SnAg2Te2S (Cmc21) | HSE06 with spin–orbit coupling | intrinsic electrical conductivity in the c direction divided by the relaxation time at 300 K: 0.00016 ×10¹⁸ per Ω m s | intrinsic electrical conductivity in the c direction divided by the relaxation time at 600 K: 0.057 ×10¹⁸ per Ω m s | intrinsic electrical conductivity in the c direction divided by the relaxation time at 900 K: 0.44 ×10¹⁸ per Ω m s
Bi3Te2S (P-3m1) | r2SCAN with spin–orbit coupling (remark: The undoped crystal's own electrons and holes change the coefficient by 10 μV/K or more up to 10¹⁹ per cm³ at 300 K, up to 10²⁰ at 600 K and up to 10²⁰ at 900 K, and the second set's often at heavier doping and lower temperature too. Those values hang on the gap, and on giving electrons and holes the same relaxation time. r2SCAN usually makes a gap too narrow. HSE06 gives these bands a gap of 0.04 eV) | electrical conductivity per relaxation time σ/τ of the undoped material at 300 K: 2.1 ×10¹⁸ per Ω m s | electrical conductivity per relaxation time σ/τ of the undoped material at 600 K: 5.8 ×10¹⁸ per Ω m s | electrical conductivity per relaxation time σ/τ of the undoped material at 900 K: 9.0 ×10¹⁸ per Ω m s
CuAu-ordered In0.5Ga0.5P (P-4m2) | HSE06 with spin–orbit coupling | intrinsic a-axis conductivity per unit relaxation time (σa/τ) at T = 900 K: 0.00010 ×10¹⁸ per Ω m s | intrinsic electrical conductivity in the c direction divided by the relaxation time at 900 K: 8.4e-05 ×10¹⁸ per Ω m s
AgInS2 (Pna21) | r2SCAN with spin–orbit coupling (remark: The undoped crystal's own electrons and holes change the coefficient by 10 μV/K or more up to 10¹⁸ per cm³ at 900 K, and the second set's often at heavier doping and lower temperature too. Those values hang on the gap, and on giving electrons and holes the same relaxation time. r2SCAN usually makes a gap too narrow. HSE06 gives these bands a gap of 1.61 eV) | intrinsic a-axis conductivity per unit relaxation time (σa/τ) at T = 600 K: 0.00049 ×10¹⁸ per Ω m s | intrinsic a-axis conductivity per unit relaxation time (σa/τ) at T = 900 K: 0.020 ×10¹⁸ per Ω m s | intrinsic electrical conductivity in the b direction divided by the relaxation time at 600 K: 0.00044 ×10¹⁸ per Ω m s | intrinsic electrical conductivity in the b direction divided by the relaxation time at 900 K: 0.019 ×10¹⁸ per Ω m s | intrinsic electrical conductivity in the c direction divided by the relaxation time at 600 K: 0.00051 ×10¹⁸ per Ω m s | intrinsic electrical conductivity in the c direction divided by the relaxation time at 900 K: 0.022 ×10¹⁸ per Ω m s
YB4 (P4/mbm) | r2SCAN with spin–orbit coupling (remark: The undoped crystal's own electrons and holes change the coefficient by 10 μV/K or more up to 10²¹ per cm³ at 300 K, up to 10²¹ at 600 K and up to 10²¹ at 900 K, and the second set's often at heavier doping and lower temperature too. Those values hang on the overlap, and on giving electrons and holes the same relaxation time. r2SCAN can close a real gap. HSE06 gives these bands no gap) | electrical conductivity per relaxation time σ/τ of the undoped material at 300 K: 230 ×10¹⁸ per Ω m s | electrical conductivity per relaxation time σ/τ of the undoped material at 600 K: 230 ×10¹⁸ per Ω m s | electrical conductivity per relaxation time σ/τ of the undoped material at 900 K: 240 ×10¹⁸ per Ω m s
Au2PtMgO4 (P2/m) | r2SCAN with spin–orbit coupling (remark: The undoped crystal's own electrons and holes change the coefficient by 10 μV/K or more up to 10¹⁹ per cm³ at 300 K, up to 10¹⁹ at 600 K and up to 10²⁰ at 900 K, and the second set's often at heavier doping and lower temperature too. Those values hang on the gap, and on giving electrons and holes the same relaxation time. r2SCAN usually makes a gap too narrow. HSE06 gives these bands a gap of 0.75 eV) | electrical conductivity per relaxation time σ/τ of the undoped material at 300 K: 0.27 ×10¹⁸ per Ω m s | electrical conductivity per relaxation time σ/τ of the undoped material at 600 K: 1.9 ×10¹⁸ per Ω m s | electrical conductivity per relaxation time σ/τ of the undoped material at 900 K: 4.7 ×10¹⁸ per Ω m s
ordered Sn0.25Ge0.75S (Pm) | HSE06 with spin–orbit coupling | relaxation-time-normalized electrical conductivity of the undoped crystal along its most conductive axis at 900 K: 0.0016 ×10¹⁸ per Ω m s | intrinsic conductivity per relaxation time σ/τ at 900 K along the second most conductive axis: 0.0012 ×10¹⁸ per Ω m s | σ3/τ (undoped, 900 K): 0.0012 ×10¹⁸ per Ω m s
Ca5Mo2N7 (P-1) | r2SCAN with spin–orbit coupling (remark: The undoped crystal's own electrons and holes change the coefficient by 10 μV/K or more up to 10¹⁸ per cm³ at 900 K, and the second set's often at heavier doping and lower temperature too. Those values hang on the gap, and on giving electrons and holes the same relaxation time. r2SCAN usually makes a gap too narrow. HSE06 gives these bands a gap of 2.20 eV; The holes are so heavy that they may hop rather than move in bands, which the calculation assumes) | relaxation-time-normalized electrical conductivity of the undoped crystal along its most conductive axis at 900 K: 0.0011 ×10¹⁸ per Ω m s | intrinsic conductivity per relaxation time σ/τ at 900 K along the second most conductive axis: 0.00075 ×10¹⁸ per Ω m s | σ3/τ (undoped, 900 K): 0.00024 ×10¹⁸ per Ω m s